crystal; space group; functional; remark; result
CaAu2Si2; I4/mmm; HSE; -; "unit-cell volume (10 atoms) 188.9 Å³; volume per atom 18.89 Å³"
TaNbMo12; R-3; r²SCAN; -; unit-cell volume (hexagonal axes, 42 atoms) 668.9 Å³
trigonal In2Ga2As3P; P3m1, trigonal; GGA-PBE; -; cell volume V (8 atoms) 207.3 Å³
trigonal MgHgZnS3; P3m1, trigonal; DFT-LDA; -; "unit cell volume (Z = 1) 129.4 Å³; volume per atom 21.57 Å³"
NaFeF3; Cmcm; PET-OMat-S (machine-learned potential); -; "unit cell volume 248.0 Å³; number of formula units Z 4; volume per atom 12.40 Å³"
GaP; -; SevenNet-0 (machine-learned potential); -; unit cell volume (8 atoms) 167.1 Å³
orthorhombic Cr3Co; Immm, orthorhombic; r²SCAN; doubtful; "volume of the unit cell (8 atoms) 89.56 Å³; volume per atom 11.20 Å³"
Cu5Si3; P63/mcm; r²SCAN; -; "unit cell volume 203.8 Å³; number of atoms in the cell 16"
monoclinic Ta2Nb5; C2/m, monoclinic; GGA-PBEsol; -; "volume of the conventional unit cell 245.3 Å³; number of atoms in the cell 14"
TaMoRu4Pt2; I4/mmm; HSE; -; "unit cell volume 229.0 Å³; number of formula units Z 2; volume per atom 14.31 Å³"
trigonal V2N; P-3m1, trigonal; PET-OMat-S (machine-learned potential); -; "conventional cell volume (3 atoms) 31.75 Å³; volume per atom 10.58 Å³"
monoclinic W2O5Cl2; C2/m, monoclinic; optB86b-vdW; -; cell volume V (18 atoms) 322.2 Å³
orthorhombic AlSb; Cmcm, orthorhombic; GGA-PBE; -; "unit-cell volume 192.5 Å³; number of formula units Z 4"
Au5Sb; R32; PET-OMAD-S (machine-learned potential); -; "volume of the conventional unit cell (hexagonal axes) 325.6 Å³; number of formula units Z 3; volume per atom 18.09 Å³"
AgNaO; P4/mmm; SevenNet-0 (machine-learned potential); -; "unit cell volume 48.78 Å³; number of atoms in the cell 3"
orthorhombic Sc2InAlN4; Pmmm, orthorhombic; MACE-MPA-0 (machine-learned potential); -; "volume of the unit cell 89.76 Å³; number of atoms in the cell 8"
Ti3Mo5; P4/mmm; r²SCAN; -; conventional cell volume (8 atoms) 125.9 Å³
Ta2Ge2C; P63/mmc; r²SCAN; -; unit cell volume (Z = 2) 154.3 Å³
orthorhombic Sc5ZrIr6; Immm, orthorhombic; r²SCAN; -; "cell volume 404.6 Å³; number of formula units Z 2; volume per atom 16.86 Å³"
trigonal Sc2GaN3; P-3m1, trigonal; DFT-LDA; -; "cell volume 61.78 Å³; number of atoms in the cell 6; volume per atom 10.30 Å³"
Ge; -; GGA-PBE; -; "cell volume V 191.9 Å³; number of atoms in the cell 8"
chalcopyrite CuInSe2; I-42d; GGA-PBEsol; -; volume of the unit cell (Z = 4) 384.5 Å³
Ca4Au5In; P4/mmm; r²SCAN; -; "unit cell volume 228.6 Å³; number of atoms in the cell 10"
orthorhombic MnPtZn2; Pmmn, orthorhombic; r²SCAN; -; "unit cell volume 113.5 Å³; number of atoms in the cell 8"